First-principles data

Compound; Theory; Result
P-3m1 SrZn2As2(0001) on F-43m InP(111)A, fit 2; r²SCAN+rVV10 with HSE06 band edges; "barrier height for holes going from SrZn2As2 to InP 0.673 eV; barrier height for electrons going from InP to SrZn2As2 0.378 eV"
TlCl (110) [Pm-3m] covered by GaP (110) [F-43m]; r²SCAN+rVV10 with HSE06 band edges; "barrier height for holes going from GaP to TlCl 1.48 eV; barrier height for electrons going from TlCl to GaP 1.42 eV"